| compound | space group | case | theory | Ru isomer shift relative to Ru metal [mm/s] | Ru Mössbauer quadrupole coupling constant e²qQ [mm/s] | principal component of the electric field gradient at the ruthenium site [×10²¹ V/m²] | ηQ(Ru) |
|---|---|---|---|---|---|---|---|
| La2Ru2Al | Immm, no. 71 | recoil-free γ-ray resonance absorption by ruthenium-99 | r2SCAN meta-GGA | -0.04 | -1.00 | -12.9 | 0.55 |
| Li3Ru2O6 | C2/m, no. 12 | recoil-free γ-ray resonance absorption by ruthenium-99 | r2SCAN meta-GGA | -0.09 | 0.57 | 7.34 | 0.57 |
| NiRuSb4 | P2/m, no. 10 | recoil-free γ-ray resonance absorption by ruthenium-99 | r2SCAN meta-GGA | -0.52 | 0.88 | 11.3 | 0.61 |
| V2RuB2 | Cmmm, no. 65 | recoil-free γ-ray resonance absorption by ruthenium-99 | r2SCAN meta-GGA | 0.00 | -0.22 | -2.90 | 0.88 |